Calculated properties

LDA gives PbGeTe3 (space group P-31m) a unit cell volume of 307.2 Å³ and a number of atoms in the cell of 10.
PBEsol gives TaNb₂N₃ (tantalum niobium nitride) (space group #71) a unit cell volume (Z = 2) of 126.1 Å³ and a volume per atom of 10.51 Å³.
MACE-MPA-0 (machine-learned potential) predicts that In2GaSb2Bi (space group Imm2) has a unit cell volume (12 atoms) of 418.9 Å³.
LDA gives BeCdGeS4 (space group I-4) a unit cell volume of 277.7 Å³ and a number of formula units Z of 2.
PET-OMat-S (machine-learned potential) gives MgBe₂P₂ (magnesium beryllium phosphide) (space group #164) a unit cell volume of 71.73 Å³, a number of formula units Z of 1 and a volume per atom of 14.35 Å³.
PBEsol predicts that ScSnInC₂ (scandium tin indium carbide) (space group #115) has a unit cell volume (Z = 1) of 102.5 Å³.
r2SCAN gives SmSc(BO3)2 (space group R-3) a unit cell volume (hexagonal axes, Z = 3) of 339.0 Å³.
r2SCAN predicts that the Au-Zn compound Au₇Zn (space group #139) has a unit cell volume (16 atoms) of 273.8 Å³.
PBE predicts that the Sc-Au-In-Bi compound Sc₂Au₂InBi (space group #122) has a unit cell volume (24 atoms) of 577.0 Å³.
GAM predicts that BeHgCdTe3 (space group Imm2) has a unit cell volume of 400.4 Å³, a number of atoms in the cell of 12 and a volume per atom of 33.37 Å³.
PBEsol predicts that C₂CrMo₂N₂Ti (space group #164) has a unit cell volume (Z = 2) of 151.4 Å³ and a volume per atom of 9.462 Å³.
PET-OMAD-S (machine-learned potential) gives the Sr-Ca-Cd compound Sr₄CaCd (space group #123) a unit cell volume of 258.5 Å³, a number of atoms in the cell of 6 and a volume per atom of 43.08 Å³.
r²SCAN+rVV10 gives Na₂PRbSe₄ (space group #114) a unit cell volume (16 atoms) of 428.0 Å³.
PBEsol gives BaBi₄Ca₄S₂Sr₃ (space group #38) a unit cell volume of 940.2 Å³ and a number of formula units Z of 2.
r²SCAN+D3 gives BiSI (space group C2/m) a unit cell volume (Z = 4) of 378.8 Å³.
PBEsol gives Li4Ba2Cd4Si3Ge (space group Cm) a unit cell volume (28 atoms) of 604.9 Å³ and a volume per atom of 21.60 Å³.
r2SCAN predicts that La₃Pt₂Zn₂Si₄ (lanthanum platinum zinc silicide) (space group #71) has a unit cell volume (Z = 2) of 453.0 Å³ and a volume per atom of 20.59 Å³.
PBE gives LiSrBO3 (space group P21/c) a unit cell volume (Z = 4) of 291.4 Å³.
SevenNet-0 (machine-learned potential) gives CsSb₂Se₆ (space group #227) a unit cell volume of 2383 Å³ and a number of formula units Z of 8.
PET-OMat-S (machine-learned potential) gives the Ba-Al compound BaAl₅ (space group #191) a unit cell volume (Z = 1) of 140.1 Å³.
r2SCAN gives DyMn2O6 (space group P-31m) a unit cell volume of 98.93 Å³, a number of formula units Z of 1 and a volume per atom of 10.99 Å³.
PBEsol gives SnSi₉ (tin silicide) (space group #160) a unit cell volume (hexagonal axes) of 638.6 Å³ and a number of atoms in the cell of 30.
PET-MAD-S 1.6 (machine-learned potential) predicts that RbSnAlF₆ (rubidium tin aluminum fluoride) (space group #1) (remark: doubtful) has a unit cell volume (Z = 1) of 140.0 Å³.
r²SCAN+rVV10 gives AgBiP₂S₆ (space group #2) a unit cell volume of 438.2 Å³ and a number of formula units Z of 2.
r2SCAN predicts that V3Mo3Al2C4 (space group P-3m1) has a unit cell volume of 140.0 Å³ and a number of atoms in the cell of 12.
r2SCAN predicts that Sr2Au6Si3 (space group P-62m) has a unit cell volume (11 atoms) of 228.5 Å³.
LDA predicts that Mo₂Se₄Te₂W (space group #187) has a unit cell volume of 196.8 Å³, a number of formula units Z of 1 and a volume per atom of 21.87 Å³.
PBE predicts that TiO₂ (titanium oxide) (space group #152) has a unit cell volume of 181.6 Å³, a number of formula units Z of 3 and a volume per atom of 20.18 Å³.
PBEsol predicts that the Co-Cu-In compound CoCu₂In₂ (space group #156) has a unit cell volume of 79.26 Å³, a number of formula units Z of 1 and a volume per atom of 15.85 Å³.
r2SCAN gives CoGaGe2 (space group P-3m1) a unit cell volume (Z = 2) of 127.6 Å³ and a volume per atom of 15.95 Å³.
r2SCAN gives AgCu₂I₄ (silver copper iodide) (space group #5) a unit cell volume (Z = 2) of 454.2 Å³.
PBEsol predicts that PdF₃ (palladium fluoride) (space group #167) has a unit cell volume (hexagonal axes) of 320.6 Å³ and a number of formula units Z of 6.